| compound | space group | theory | λ_dip (reflectance) [nm] | dip reflectivity R_dip [%] |
|---|---|---|---|---|
| PdAuGa4 | P4/mmm | r²SCAN | 520 | 53 |